DFT results

Formula  Space group  Case  Functional  Remark  Result
Ga2S3  Imm2  -  r2SCAN shifted to the HSE06 gap  -  refractive index at 589 nm (along a) 2.41; refractive index at 589 nm (along b) 2.46; refractive index at 589 nm (along c) 2.47
rubidium cobalt oxide (RbCoO2)  I-42d  -  r2SCAN+U shifted to the HSE06 gap  -  refractive index at 589 nm (across c) 2.12; refractive index at 589 nm (along c) 2.07
manganese gallium tantalum oxide (MnGaTaO6)  P4_2nm  -  r2SCAN+U shifted to the HSE06 gap  -  refractive index at 589 nm (across c) 2.40; refractive index at 589 nm (along c) 2.53
strontium tin selenide (SrSn2Se3)  Pmc2_1  -  r2SCAN+rVV10 shifted to the HSE06 gap  -  refractive index at 589 nm (along a) 4.01; refractive index at 589 nm (along b) 4.61; refractive index at 589 nm (along c) 4.13
yttrium silver bismuth sulfide (Y2Ag3BiS6)  C2/m  -  r2SCAN shifted to the HSE06 gap+SOC  -  refractive index at 589 nm (at 8° from a) 3.57; refractive index at 589 nm (nearly perpendicular to the ab plane) 4.02; refractive index at 589 nm (along b) 4.18
RbK2CmV2O8  P-3m1  -  r2SCAN shifted to the HSE06 gap  -  refractive index at 589 nm (across c) 1.86; refractive index at 589 nm (along c) 1.91
C6H20N3O8P  P2_1  -  r2SCAN+rVV10 shifted to the HSE06 gap  -  refractive index at 589 nm (along b) 1.53; refractive index at 589 nm (at 6° from a) 1.61; refractive index at 589 nm (nearly perpendicular to the ab plane) 1.64
LuAgOTe  P4/nmm  -  r2SCAN shifted to the HSE06 gap  -  refractive index at 589 nm (across c) 3.33; refractive index at 589 nm (along c) 3.21
BeCN2  Cm  -  r2SCAN+rVV10 shifted to the HSE06 gap  -  refractive index at 589 nm (perpendicular to the bc plane) 1.68; refractive index at 589 nm (along b) 2.20; refractive index at 589 nm (along c) 2.23
potassium gold plutonium selenide (KAuPuSe3)  Cmcm  -  r2SCAN+rVV10 shifted to the HSE06 gap  -  refractive index at 589 nm (along a) 2.54; refractive index at 589 nm (along b) 2.74; refractive index at 589 nm (along c) 1.42
CsLaMgSe3  Cmcm  -  r2SCAN+rVV10 shifted to the HSE06 gap  -  refractive index at 589 nm (along a) 2.33; refractive index at 589 nm (along b) 2.20; refractive index at 589 nm (along c) 2.30
C11H17NO3  P1  -  r2SCAN+rVV10 shifted to the HSE06 gap  -  refractive index at 589 nm (at 31° from b) 1.55; refractive index at 589 nm (at 20° from a) 1.64; refractive index at 589 nm (at 27° from c) 1.67
RbPuI4  C2/m  -  r2SCAN+rVV10 shifted to the HSE06 gap  -  refractive index at 589 nm (at 23° from a) 1.86; refractive index at 589 nm (along b) 1.93; refractive index at 589 nm (at 38° from c) 1.94
Ba2SrO3  Immm  -  r2SCAN shifted to the HSE06 gap  -  refractive index at 589 nm (along a) 1.94; refractive index at 589 nm (along b) 1.95; refractive index at 589 nm (along c) 1.94
lead bismuth cadmium oxide (PbBi2CdO6)  R3  -  r2SCAN shifted to the HSE06 gap  -  refractive index at 589 nm (across c) 2.53; refractive index at 589 nm (along c) 2.42
K2Au2SnS4  P-1  -  r2SCAN+rVV10 shifted to the HSE06 gap  -  refractive index at 589 nm (at 28° from a) 2.29; refractive index at 589 nm (at 34° from c) 2.41; refractive index at 589 nm (at 52° from b) 2.44
C5H11N2O5P  P-1  -  r2SCAN+rVV10 shifted to the HSE06 gap  -  refractive index at 589 nm (at 28° from a) 1.50; refractive index at 589 nm (at 32° from c) 1.68; refractive index at 589 nm (at 48° from b) 1.88
Cu2InO4  I41/a  -  r2SCAN shifted to the HSE06 gap  -  refractive index at 589 nm (across c) 2.84; refractive index at 589 nm (along c) 3.56
Ba4SeCl6  Imm2  -  r2SCAN+rVV10 shifted to the HSE06 gap  -  refractive index at 589 nm (along a) 1.90; refractive index at 589 nm (along b) 1.92; refractive index at 589 nm (along c) 1.93
CsRbTeSe  P3m1  -  r2SCAN+rVV10 shifted to the HSE06 gap  -  refractive index at 589 nm (across c) 1.91; refractive index at 589 nm (along c) 2.46
HgTeI  C2/m  -  r2SCAN+rVV10 shifted to the HSE06 gap  -  refractive index at 589 nm (along b) 3.25; refractive index at 589 nm (at 38° from a) 3.11; refractive index at 589 nm (at 45° from c) 3.93
strontium calcium manganese oxide (Sr3Ca5Mn8O24)  P4/mmm  -  r2SCAN+U shifted to the HSE06 gap  -  refractive index at 589 nm (across c) 2.97; refractive index at 589 nm (along c) 2.95
Ba2Ir3SbO12  C2  -  r2SCAN shifted to the HSE06 gap  -  refractive index at 589 nm (nearly perpendicular to the ab plane) 2.47; refractive index at 589 nm (along b) 4.07; refractive index at 589 nm (at 4° from a) 3.60
C16H20F12O4  P-1  -  r2SCAN+rVV10 shifted to the HSE06 gap  -  refractive index at 589 nm (at 47° from c) 1.49; refractive index at 589 nm (at 32° from b) 1.50; refractive index at 589 nm (at 38° from a) 1.52
C14H19NO  P2_1  -  r2SCAN+rVV10 shifted to the HSE06 gap  -  refractive index at 589 nm (at 30° from a) 1.65; refractive index at 589 nm (along b) 1.68; refractive index at 589 nm (at 43° from c) 1.78
Zr2MoGe2Si4  C2  at 6 GPa  PBEsol  doubtful: two programs disagree under PBEsol  refractive index at 589 nm 4.510
potassium molybdenum hydride (K3MoH8)  I-42m  -  r2SCAN shifted to the HSE06 gap  -  refractive index at 589 nm (across c) 1.79; refractive index at 589 nm (along c) 1.78
potassium ruthenium bromide (K2RuBr6)  C2/m  -  r2SCAN+rVV10 shifted to the HSE06 gap  -  refractive index at 589 nm (along b) 2.33; refractive index at 589 nm (at 50° from c) 2.38; refractive index at 589 nm (at 37° from a) 2.68
C10H8N2O3S  P-1  -  r2SCAN+rVV10 shifted to the HSE06 gap  -  refractive index at 589 nm (at 22° from b) 1.58; refractive index at 589 nm (at 13° from a) 1.93; refractive index at 589 nm (at 14° from c) 2.22
manganese orthostannate (Mn2SnO4)  Pbam  -  r2SCAN+U shifted to the HSE06 gap  -  refractive index at 589 nm (along a) 2.06; refractive index at 589 nm (along b) 2.04; refractive index at 589 nm (along c) 2.05
Cs2MoCl4F2  C2/m  -  r2SCAN+U+rVV10 shifted to the HSE06 gap  -  refractive index at 589 nm (at 9° from a) 1.71; refractive index at 589 nm (along b) 1.80; refractive index at 589 nm (nearly perpendicular to the ab plane) 1.88
CsC4O3SF9  P21  -  r2SCAN+rVV10 shifted to the HSE06 gap  -  refractive index at 589 nm (perpendicular to the ab plane) 1.47; refractive index at 589 nm (along b) 1.48; refractive index at 589 nm (along a) 1.50